DFT results

amorphous In60Sn14W14Ga12 oxide | r2SCAN+rVV10 (remark: a learned potential made the glass) | mass density ρ_m: 6.756 g/cc | tensile modulus: 105.930 GPa | average cation coordination number: 5.532 | mean bond distance: 2.077 Å | formation energy relative to the pure elements: -1.896 eV per atom